Simulation summary

1. Ba2YCu4O8 [Cmmm]: RPBE m<sub>spin</sub>(Cu) 0.00 μB